Calculated properties

(001) CdZnSi₂As₄ surface (space group I4̄), terminated by a half layer of As, with CdSi beneath, from the bulk band edges / r2SCAN meta-GGA / surface IP 5.4 eV
Ce3N2Te2 (space group C2/m) / r2SCAN meta-GGA / occupation n_5s per Te atom 1.7 / Te 5s-band center vs. E_F (occupied states) -11.13 eV / occupation n_5p per Te atom 4.5 / Te 5p-band center vs. E_F (occupied states) -2.71 eV
BaCaBe2(BO3)2F2 (space group P-3c1) / r2SCAN + spin-orbit coupling / spin-orbit-induced spin splitting in the valence band 0.00 meV / valence-band spin-splitting strength α_v 0.00 eV Å / spin splitting of the conduction band 0.00 meV / SOC-induced spin-splitting parameter α (conduction band) 0.00 eV Å
(0001) Sb₈Se₃ surface (space group R3̄m) / r2SCAN+rVV10 / surface energy 0.2 J m-2
RaTa2V2O11 (space group R-3m) / r2SCAN meta-GGA / ΔH_f -3.0 eV/atom
Ag₅AsSe₄ (space group P1) / r2SCAN + spin-orbit coupling (remark: The undoped crystal's own electrons and holes change the coefficient by 10 μV/K or more up to 10¹⁸ per cm³ at 900 K, and the second set's often at heavier doping and lower temperature too. Those values hang on the gap, and on giving electrons and holes the same relaxation time. r2SCAN usually makes a gap too narrow. HSE06 gives these bands a gap of 1.52 eV) / intrinsic σ/τ at 600 K 0.00024 ×10¹⁸ per Ω m s / intrinsic σ/τ at 900 K 0.014 ×10¹⁸ per Ω m s
BaSr₃O₄ (space group Cmmm) / r2SCAN meta-GGA / electronic dielectric constant 3.63 / ionic dielectric constant 20.2 / refraction index 1.91 / Δn 0.001 / reflectance R (hν < E_g) 0.097 / electronic polarizability α_e 16.2 Å³ per formula unit
ThCu₂ (space group P6/mmm) / r2SCAN meta-GGA / (ρλ)_max (worst transport axis) 18.2 ×10⁻¹⁶ Ω m²